Computed values

MACE-MPA-0 (machine-learned potential) predicts that trigonal RuRhCo8 (P3m1) has a unit cell volume (Z = 1) of 117.3 Å³.

DFT-PBEsol gives B2 cesium iodide a unit cell volume of 91.84 Å³ and a number of formula units Z of 1.

DFT (r2SCAN) gives tetragonal NaGd4S5 (I4/m) a volume of the conventional unit cell of 439.2 Å³ and a number of formula units Z of 2.

DFT-PBE gives tetragonal Au2Cu2InSb (I4mm) a unit cell volume of 227.7 Å³ and a number of atoms in the cell of 12.

HSEsol gives orthorhombic TaNb2Sb3 (Imm2) a cell volume V (Z = 4) of 489.1 Å³.

hybrid DFT (HSE06) gives rhombohedral SrAsH (R3m) a conventional cell volume (hexagonal axes) of 201.2 Å³ and a number of atoms in the cell of 9.

r2SCAN+D4 predicts that tetragonal bismuth oxyselenide (I4/mmm) has a unit-cell volume (10 atoms) of 183.9 Å³.

r2SCAN+SOC gives trigonal ScTi2N3 (P-3m1) a unit-cell volume of 60.11 Å³, a number of formula units Z of 1 and a volume per atom of 10.02 Å³.

DFT-PBEsol predicts that La4Cu2AuGe (Pmm2) has a conventional cell volume of 200.3 Å³ and a number of formula units Z of 1.

DFT (r2SCAN) predicts that orthorhombic La2BC3 (Amm2) has a conventional cell volume of 215.9 Å³ and a number of atoms in the cell of 12.

DFT (r2SCAN) predicts that cubic Hf2Zr3Nb3N8 (Im-3m) has a cell volume of 731.5 Å³ and a number of atoms in the cell of 64.

SCAN predicts that NaCaCoH6 (F-43m) has a cell volume V (36 atoms) of 333.5 Å³.